Simulation summary

Formula	Space group	System	Theory	Remark	Result
CaCu(CO3)2	P-1	-	r2SCAN+U	-	T_Curie 1.3 K; mean-field critical temperature 8.9 K; Curie–Weiss temperature 8.9 K; bandwidth of the spin-wave dispersion 9.2 meV
ZnTaO3F	P-1	Ta on Zn's site	HSE	-	charge-state transition level (3+/2+) referenced to the VBM 4.24 eV; charge-state transition level (3+/2+) under the CBM 1.74 eV; charge-state transition level (2+/+) referenced to the VBM 4.32 eV; charge-state transition level (2+/+) under the CBM 1.65 eV; charge-state transition level (+/0) referenced to the VBM 4.53 eV; charge-state transition level (+/0) under the CBM 1.44 eV
NiCr5S8	P2/m	at a temperature of 600 K	r²SCAN	-	phonon frequency below which 50% of the heat is carried for a grain size of 100 nm 82 1/cm; phonon frequency below which 90% of the heat is carried for a grain size of 100 nm 184 1/cm
Sc6Zr2Ti	P42/mnm	-	r²SCAN	-	occupation n_3d per Sc atom 1.8; DOS-weighted average of E − EF over occupied Sc 3d states -0.99 eV; occupation n_4d per Zr atom 3.4; DOS-weighted average of E − EF over occupied Zr 4d states -1.05 eV; occupation n_3d per Ti atom 2.8; DOS-weighted average of E − EF over occupied Ti 3d states -0.95 eV
β-W (110)/AlTi4N3 (0001) stack, lattice match 2	-	-	r2SCAN+rVV10	-	work of separation (WoS) 5.25 J m⁻²; minimum distance across the interface d_min 2.62 Å; ΔΦ (W relative to AlTi4N3) -0.103 eV
Nb2MnRu	P4/mmm	-	r²SCAN	-	magnetization M 0.00 μB per atom
BaSr5Si2O10	Fmm2	-1.2% equibiaxial strain in (001)	r²SCAN	-	lowest ω_opt(Γ) (< 0 if imaginary) 43.02 1/cm; direction-averaged optical dielectric constant 3.313; long-wavelength index of refraction (isotropic average) 1.820
BaSb2B2O7	R32	mobile electrons	r2SCAN + spin-orbit coupling	-	S (600 K, doping 1e+18 cm⁻³) -652 uV/K; S (600 K, doping 1e+19 cm⁻³) -454 uV/K; S (600 K, doping 1e+20 cm⁻³) -256 uV/K; S (600 K, doping 1e+21 cm⁻³) -74 uV/K
RbYbO2	R-3m	at a temperature of 300 K	r²SCAN	-	median free path of the heat carriers 21 nm; v_median of heat-carrying phonons 2.2 km s⁻¹; median lifetime of heat-carrying phonons 10 ps
RuP4	C2221	-	r2SCAN, from the elastic constants	-	polycrystalline P-wave velocity VP 8.10 km s⁻¹; polycrystalline transverse sound velocity 4.95 km s⁻¹; ΘD (elastic) 643 K
TaMoW2	Fm-3m	-	rMS-RPBEl	doubtful	Fermi velocity averaged over the Fermi surface 8.192 10⁵ m/s
Pt2GeAsS2	P21	-	r²SCAN	-	enthalpy of formation -0.55 eV/atom